Calculated properties

indium replacing germanium at the interface between NiGe(212) and Ge(001), 0.78×10¹⁴ cm⁻² / DFT-r2SCAN (remark: the contact is strongly strained; an idealized interface; this method failed its lab check) / dopant segregation energy (interface minus Ge bulk) -0.91 eV / energy of segregation to the interface from within NiGe -0.53 eV
Ba3Sc2O5F2 [I4/mmm] / DFT-r2SCAN / ab-plane hole mass 1.4 m_e
K3Li3MgI8 [R-3m] / r2SCAN+rVV10 / convex hull distance ΔE_hull 30 meV atom⁻¹ / cohesive energy of the solid 2.84 eV/atom / calculated density 3.69 g/cc / ΔEf with SOC -1.423 eV/atom
PdBiSb [F-43m] / r2SCAN+rVV10 / calculated E_gap 0.00 eV
Ca5Al6O14 [Cmc21] / DFT-r2SCAN / frequency of the most intense Raman mode 603 1/cm / Raman peak area percent (strongest line) 17 / Raman efficiency (strongest line) 13 ×10⁻⁹ per cm per sr / Raman efficiency summed over all modes 77 ×10⁻⁹ per cm per sr / mean ε∞ 2.92
FeCo6Ni2, (001) surface slab, ca. 10 Å thick, in the ordered crystal's own setting / DFT-r2SCAN / N(E) within ~0.2 eV of EF 0.879 states/eV per atom / degree of spin polarisation around EF -69.17 % / maximum site-projected spin moment 2.759 μB
Ba2TiSnO6 [Fm-3m], nitrogen on the oxygen site (N_O) / r2SCAN with HSE06 band edges / photoluminescence linewidth at 300 K for recombination of a conduction-band electron with the defect in charge state 0 0.64 eV
Ba4MgAg [P4/mmm] / DFT-r2SCAN / plasma energy 2.41 eV / square root of the mean-square Fermi velocity 3.56 ×10⁵ m/s / product of resistivity and mean free path 32.0 ×10⁻¹⁶ Ω m² / smallest principal plasma frequency 1.11 eV / maximum Drude plasma frequency 2.85 eV / product of bulk resistivity and mean free path (ρ0λ) along the optimal axis 23.1 ×10⁻¹⁶ Ω m²